When ZrZn2 (low-temperature C/T, ferromagnetic state) is measured, the Sommerfeld coefficient is 47.1 mJ/(mol K²).

Researchers measured Sr2RuO4 (polycrystal) and found that its Sommerfeld coefficient is 45.57 mJ/(mol K²).

Researchers measured CeAl3 (low temperature) and found that its Sommerfeld coefficient is 1620 mJ/(mol K²).

When Na is measured, the Sommerfeld coefficient is 1.38 mJ/(mol K²).